We ran GGA-PBEsol on Pd10CoNi in I4/mmm and found that its cell volume is 334.8 Å³ and its number of atoms in the cell is 24. We ran r²SCAN+rVV10 on cubic Ba1 Hg1 Te2 in No. 205 and found that its unit cell volume (16 atoms) is 627.8 Å³ and its volume per atom is 39.24 Å³. When CsGaS2-mC16 is calculated with r²SCAN+SOC, the unit cell volume (16 atoms) is 505.1 Å³. We ran r²SCAN on cubic Cu1 Fe6 H2 In1 in No. 225 and found that its unit-cell volume (40 atoms) is 423.2 Å³. When tetragonal Ni2 Zn1 Zr1 in No. 123 is calculated with LDA, the cell volume (Z = 1) is 53.30 Å³. We ran r²SCAN on TiH2 in P63/mmc and found that its unit cell volume is 128.7 Å³, its number of formula units Z is 6 and its volume per atom is 7.150 Å³. We ran HISS on Zr2AgIn in P4/mmm and found that its volume of the conventional unit cell (4 atoms) is 83.43 Å³. When trigonal ordered ZnSe0.125Te0.875 in No. 156 is calculated with r²SCAN+rVV10, the unit cell volume is 438.5 Å³ and the number of atoms in the cell is 16. When rhombohedral C1 Mo1 N3 Si2 in No. 160 is calculated with r²SCAN, the unit cell volume (hexagonal axes) is 228.3 Å³, the number of atoms in the cell is 21 and the volume per atom is 10.87 Å³. We ran r²SCAN on orthorhombic Ca2 Ni2 Zn1 in No. 71 and found that its volume of the unit cell (Z = 2) is 189.2 Å³ and its volume per atom is 18.92 Å³. We ran PET-OMat-S (machine-learned potential) on trigonal Ge4 Si5 Sn3 in No. 157 and found that its cell volume V is 303.5 Å³ and its number of formula units Z is 1. When monoclinic Cr1 Mo3 N4 in No. 12 is calculated with GGA-PBEsol, the unit cell volume (Z = 2) is 149.7 Å³ and the volume per atom is 9.357 Å³. When trigonal Hg1 Se3 Te3 Zn5 in No. 156 is calculated with GGA-PBEsol, the unit cell volume (12 atoms) is 314.5 Å³. We ran PET-OMAD-S (machine-learned potential) on tetragonal ordered CdTe0.5Se0.5 in No. 115 and found that its cell volume V (4 atoms) is 124.4 Å³ and its volume per atom is 31.10 Å³. We ran GGA-PBEsol on orthorhombic Cd1 Hg1 Mg1 Te3 in No. 21 and found that its cell volume V is 817.3 Å³ and its number of formula units Z is 4. We ran r²SCAN on fcc Cu and found that its cell volume is 45.94 Å³ and its number of atoms in the cell is 4. When tetragonal C3 Sc1 Zr2 in No. 139 is calculated with LDA, the conventional cell volume is 147.4 Å³ and the number of atoms in the cell is 12. When TaON in Pca21 is calculated with r²SCAN, the unit cell volume (12 atoms) is 139.1 Å³. When monoclinic Cl1 O3 Rb1 in No. 11 is calculated with r²SCAN, the cell volume V (10 atoms) is 189.6 Å³. We ran LDA on rhombohedral Ga1 In1 La2 O6 in No. 148 and found that its unit cell volume (hexagonal axes) is 372.6 Å³, its number of atoms in the cell is 30 and its volume per atom is 12.42 Å³. When NaIr2 in Fd-3m is calculated with GGA-PBEsol, the cell volume is 400.4 Å³, the number of atoms in the cell is 24 and the volume per atom is 16.68 Å³. When trigonal Al1 Ga5 P6 in No. 156 is calculated with GGA-PBE, the cell volume V is 250.5 Å³, the number of atoms in the cell is 12 and the volume per atom is 20.87 Å³. We ran r²SCAN on TiIr4Zn3 in I4/mmm and found that its conventional cell volume is 220.3 Å³ and its number of formula units Z is 2. We ran r²SCAN on rhombohedral H4 I3 N1 Sn1 in No. 146 and found that its unit cell volume (hexagonal axes) is 761.2 Å³ and its number of atoms in the cell is 27.